barium niobium oxide Ba3Nb2O7 (space group I4/mmm) | DFT-r2SCAN | conventional cell volume: 362.9 Å³ | number of formula units Z: 2 | volume per atom: 15.12 Å³
K2Rh2NpS6 (space group C2/m) | DFT-r2SCAN | conventional cell volume (Z = 2): 506.0 Å³
Dy-Sc-Zn-Ga compound DyScZn2Ga2 (space group P3m1) | DFT-PBEsol | conventional cell volume: 108.4 Å³ | number of formula units Z: 1
In3SiSn4 (space group Cmmm) | DFT-r2SCAN | conventional cell volume (16 atoms): 411.9 Å³
zirconium molybdenum sulfide ZrMoS4 (space group R3m) | optB88-vdW | conventional cell volume (hexagonal axes): 365.6 Å³ | number of formula units Z: 3
CuAu-ordered Ga2SbAs | DFT-PBEsol | conventional cell volume: 102.2 Å³ | number of formula units Z: 1
molybdenum oxide Mo4O11 (space group Pc) | r²SCAN+U | conventional cell volume (60 atoms): 929.4 Å³ | volume per atom: 15.49 Å³
Ta-Ni-Al compound Ta3Ni8Al (space group R3m) | PET-OMat-S (machine-learned potential) | conventional cell volume (hexagonal axes, Z = 3): 454.6 Å³ | volume per atom: 12.63 Å³
Lu2TeS (space group R-3m) | r²SCAN+rVV10+SOC | conventional cell volume (hexagonal axes): 273.1 Å³ | number of formula units Z: 3
Ca3Ga3Ge2SbO14 (space group P321) | DFT-r2SCAN | conventional cell volume: 291.8 Å³ | number of formula units Z: 1 | volume per atom: 12.68 Å³
ordered ZnSe0.5Te0.5 (space group P-4m2) | DFT-r2SCAN | conventional cell volume: 101.4 Å³ | number of atoms in the cell: 4 | volume per atom: 25.34 Å³
TiSiN2O (space group Cc) | MACE-MPA-0+D3(BJ) (machine-learned potential) (remark: doubtful: it relaxed to a cell whose proportions differ from the given one's by over 8%) | conventional cell volume (Z = 4): 267.7 Å³
ordered Sr0.5Ba0.5ZrO3 (space group P4/mmm) | MACE-MPA-0 (machine-learned potential) | conventional cell volume (10 atoms): 150.9 Å³
silver gallium aluminum selenide Ag2GaAlSe4 (space group I-4) | DFT-r2SCAN | conventional cell volume: 395.5 Å³ | number of formula units Z: 2
NaCaScF6 (space group P3) | vdW-DF-cx | conventional cell volume (Z = 1): 101.6 Å³
lithium titanium tungsten oxide Li2TiWO6 (space group Pc) | DFT-r2SCAN | conventional cell volume: 200.8 Å³ | number of atoms in the cell: 20
samarium nickel phosphide SmNi4P2 (space group Pnnm) | DFT (LDA) | conventional cell volume: 528.8 Å³ | number of atoms in the cell: 42
gallium aluminum antimonide GaAl4Sb5 (space group Cm) | PET-OMat-S (machine-learned potential) | conventional cell volume: 603.9 Å³ | number of formula units Z: 2 | volume per atom: 30.19 Å³
cobalt nickel aluminum silicide Co3NiAlSi3 (space group R3) | DFT-r2SCAN | conventional cell volume (hexagonal axes, 24 atoms): 261.4 Å³
CrZr3S8 (space group R-3m) | r²SCAN+rVV10 | conventional cell volume (hexagonal axes, Z = 3): 790.6 Å³
ordered Ba0.5Sr0.5MoO4 (space group Pm) | DFT-PBEsol | conventional cell volume: 192.3 Å³ | number of atoms in the cell: 12
Y-Cr-Al compound YCr4Al8 (space group I4/mmm) | DFT-r2SCAN | conventional cell volume: 421.7 Å³ | number of formula units Z: 2
cotunnite-type SrH2 (space group Pnma) | PET-MAD (a learned potential that was trained on r²SCAN), at its own relaxed structure and not DFT's | conventional cell volume (Z = 4): 178.3 Å³ | volume per atom: 14.86 Å³
Fe9Al8In4 (space group P1) | DFT-r2SCAN | conventional cell volume: 311.1 Å³ | number of atoms in the cell: 21
zinc indium aluminum oxide ZnInAlO4 (space group R3m) | PBEsol+U | conventional cell volume (hexagonal axes, 21 atoms): 235.8 Å³ | volume per atom: 11.23 Å³
Au2CdGeS4 (space group Pmn21) | DFT-PBEsol | conventional cell volume: 353.8 Å³ | number of atoms in the cell: 16
Ge4SSe2Te (space group Pmm2) | MACE-MPA-0 (machine-learned potential) | conventional cell volume (8 atoms): 193.6 Å³
TlGdOSe (space group P4/nmm) | r²SCAN+rVV10 | conventional cell volume: 177.7 Å³ | number of atoms in the cell: 8 | volume per atom: 22.21 Å³
strontium lutetium copper telluride SrLuCuTe3 (space group Cmcm) | r²SCAN+rVV10 | conventional cell volume (Z = 4): 685.7 Å³
θ-Ni2Si (space group P63/mmc) | DFT-r2SCAN | conventional cell volume (Z = 2): 63.90 Å³ | volume per atom: 10.65 Å³
AlBAs2 (space group P-3m1) | DFT (LDA) | conventional cell volume: 123.1 Å³ | number of atoms in the cell: 8
magnesium palladium gold antimonide Mg2Pd4AuSb (space group R-3m) | DFT-r2SCAN | conventional cell volume (hexagonal axes): 394.6 Å³ | number of formula units Z: 3